Within HSE06, a thulium substitutional on barium in NZP-type BaO24P6Zr4 (remark: 4f levels left out) is found to have a (+/0) defect level above the top of the valence band of 5.55 eV, a (+/0) defect level below the bottom of the conduction band of 0.88 eV, a (0/−) defect level above the top of the valence band of 6.04 eV and a (0/−) defect level below the bottom of the conduction band of 0.38 eV.
Within r²SCAN with HSE06 band edges, O vacancy in RbZn2(HPO4)(PO4) (space group P-1) (site 2i at 0.15 0.61 0.88) (remark: further charges may be stable; From another starting structure this defect rearranged the whole cell, so a lower form exists, its energies are upper limits, and its levels may be wrong) is found to have a (2+/0) defect level above the top of the valence band of 2.34 eV and a (2+/0) defect level below the bottom of the conduction band of 3.62 eV.